compound & symmetry & functional & remark & result \\
\hline
InGeTe & R-3m & Boltzmann equation in r²SCAN+rVV10 & without scattering by electrons & ratio of the best direction's lattice thermal conductivity to the worst's at 300 K by the Boltzmann equation in r2SCAN 7.87; lattice thermal conductivity in r2SCAN with dispersion forces at 300 K in the worst direction 1.696 W/(m K) \\
AgGeAs & C2 & Boltzmann equation in r²SCAN+rVV10 & without scattering by electrons; metallic, and in good metals electrons carry most of the heat; the lattice part leaves out scattering by electrons, so may be too high & ratio of the best direction's lattice thermal conductivity to the worst's at 300 K by the Boltzmann equation in r2SCAN 2.72; lattice thermal conductivity in its worst direction at 300 K by the Boltzmann equation in r2SCAN 3.68 W/(m K); mean lattice thermal conductivity at 300 K by the Boltzmann equation in r2SCAN 7.37 W/(m K); mean lattice thermal conductivity in r2SCAN with dispersion forces at 300 K in grains of 20 nm 2.777 W/(m K) \\